Computed values

Calculations on Ba2CoSbO6 (space group I4/mmm) with r2SCAN+U shifted to the HSE06 gap yield a refractive index for 589 nm light polarised normal to the c axis of 2.18 and a refractive index n_c at 589 nm of 2.54.
With r2SCAN+rVV10, we obtain for cubic Y3Al5O12 (110) on a tetragonal Sr2TiO4 (110) substrate a work of separation (WoS) of 1.75 J m⁻², a minimum distance across the interface d_min of 1.78 angstrom and an interfacial dipole of 0.186 eV.
With r2SCAN+U, we obtain for Li4CoSiO6 (space group C2) a mean-field ordering temperature of 9.2 K and a Curie-Weiss temperature θ_CW of 9.1 K.
Calculations on SrScIrO6 (space group P312) (at 600 K) with r²SCAN (remark: metallic, and in good metals electrons carry most of the heat; the lattice part leaves out scattering by electrons, so may be too high) yield a phonon thermal conductivity (κ_ph) of 1.7 W/(m·K), an isotope-pure lattice thermal conductivity (LTC) of 1.7 W/(m·K), a lattice contribution to the thermal conductivity with 100 nm grains of 1.4 W/(m·K), a lattice thermal diffusivity α_L of 0.61 mm²/s, an isochoric heat capacity Cv of 2.70 MJ/(m³ K) and a specific-heat-weighted anharmonic phonon linewidth in percent of frequency of 5.3.
With derived from AMSET without the carriers' screening of phonons (r2SCAN's bands fitted to HSE06's, with spin-orbit coupling), and from the phonons' Boltzmann equation (r2SCAN), we obtain for Na2ZnPtO4 (space group P2/m) a peak p-type ZT at 600 K with the lattice thermal conductivity scaled from 300 K of 0.051.
Calculations on a neutral Cr vacancy in Bi6Cr2O15 (space group Ccc2) (Cr-rich chemical potentials) with r²SCAN yield a net moment change of 0.0 μ_B.
Calculations on HfNbV2C4 (space group P2/m) with PBEsol yield a cell volume per atom of 10.1 A^3/atom.
Calculations on a C interstitial defect in RuPt4 (space group P4/nmm) with r²SCAN yield a single-atom carbon binding energy in the host of -0.92 eV, a change in cell volume induced by one extra carbon atom of 7.4 Å³ and a change in total magnetic moment of the cell on adding one C atom of 0.00 μ_B.
Calculations on Ti3Pd3Pt2 (space group Pmmm) with r²SCAN yield a D(E_F) with spin-orbit interaction of 0.54 per eV per atom.
Calculations on w-BN (space group P63mc) with GW (G0W0 from r2SCAN) yield a calculated energy gap of 7.37 eV. Measurements on BN (hexagonal, P63/mmc) find a band gap of 6.0 eV (direct).
Calculations on ordered PbHf0.5Zr0.5O3 (space group R-3) with PBEsol (remark: doubtful: the cell and its end members may not have kept one structure) yield a PbZrO3–PbHfO3 mixing energy (R-3c endmembers as reference) of -0.116 meV atom⁻¹.
Calculations on NiRu7 (space group Fm-3m) with SevenNet-0 (machine-learned potential) yield a K_0 of 277 GPa.
With r²SCAN, we obtain for MgNb2Rh3Bi3 (space group Cc) a calculated E_g^dir (with SOC) of 0.81 eV.
With r²SCAN, we obtain for ordered ZnGeAs1.5P0.5 (space group C2) a static dielectric constant of 14.2.
Calculations on Na2Cu(CO3)(SO4) (space group P21/m) with r2SCAN+U yield a hull distance of 35 meV atom⁻¹ and a theoretical density of 2.88 g/cm^3.
With r2SCAN with spin–orbit coupling, we obtain for holes in the valence band of W3Se2S4 (space group P3m1) (remark: The undoped crystal's own electrons and holes change the coefficient by 10 μV/K or more up to 10¹⁹ per cm³ at 900 K, and the second set's often at heavier doping and lower temperature too. Those values hang on the gap, and on giving electrons and holes the same relaxation time. r2SCAN usually makes a gap too narrow. HSE06 gives these bands a gap of 1.06 eV) a S at carrier concentration 1e+18 cm⁻³ and T = 600 K of 509 μV K⁻¹, a S at carrier concentration 1e+19 cm⁻³ and T = 600 K of 314 μV K⁻¹, a S at carrier concentration 1e+20 cm⁻³ and T = 600 K of 133 μV K⁻¹ and a S at carrier concentration 1e+21 cm⁻³ and T = 600 K of 62 μV K⁻¹.
With MACE-MPA-0+D3(BJ) (machine-learned potential), we obtain for ordered Zr0.75Ti0.25NiGe (space group P-43m) a cell volume per atom of 16.1 A^3/atom.
Calculations on Mg on Cu's site in sulvanite Cu3VS4 (space group P-43m) (in the growth that favours it most) with r2SCAN with HSE06 band edges yield a formation energy (charge +1, Fermi level at VBM) of 0.53 eV, a formation energy (charge 0, Fermi level at VBM) of 1.58 eV and a formation energy (charge -1, Fermi level at VBM) of 3.23 eV.
With r2SCAN shifted to the HSE06 gap, we obtain for RbLiPa2S5 (space group I4/mcm) a refractive index for 589 nm light polarised normal to the c axis of 1.82 and a refractive index n_c at 589 nm of 2.50.
Calculations on Mg3IrO6 (space group R-3) (gap: own, wavelength: 248, period: 100, width: 30, height: 150) with Meep, on r2SCAN yield a wire-grid PER at 248 nm of 5.2 dB and an optical transmission through the wire-grid polarizer (WGP) at 248 nm of 77 %.
With r2SCAN+rVV10 with HSE06 band edges, we obtain for Fm-3m PbS(100) on Fm-3m MgO(100) a VBO (PbS relative to MgO) of 1.74 eV.
Calculations on Mg5CrRh6 (space group Immm) with r²SCAN yield a cell volume per atom of 14.5 A^3/atom.
Calculations on PtTa2S4Se2 (space group C2/m) with optB86b-vdW yield a calculated energy gap of 0.00 eV.
With HSE06, we obtain for Na2MgRhO4 (space group P2/m) a maximum absolute site-projected moment within Rh spheres of 0.58 μ_B and a maximum absolute site-projected moment within O spheres of 0.12 μ_B.